DFT results

We ran r2SCAN on VPt6Ag (P4/mmm) and found that its net magnetic moment is 0.00 μB/formula unit.

When PdSeS (No. 19) is calculated with HSE06+D3, the net magnetic moment is 0.00 μB/formula unit.

We ran r2SCAN+U on zincochromite (Cr2ZnO4) and found that its net magnetic moment is 0.00 μB/formula unit.

When trirutile MgBi2O6 is calculated with r2SCAN+rVV10, the net magnetic moment is 0.00 μB/formula unit.

We ran r2SCAN on MgBe2As2 (P-3m1) and found that its net magnetic moment is 0.00 μB/formula unit.

We ran r2SCAN on Co2MgSiC (No. 63) and found that its net magnetic moment is 0.00 μB/formula unit.

When Fe3Mn (No. 194) is calculated with HSE06, the net magnetic moment is 13.17 μB/formula unit.

When Ta3MoNi8Ga4 (Pm-3m) is calculated with r2SCAN, the net magnetic moment is 0.00 μB/formula unit.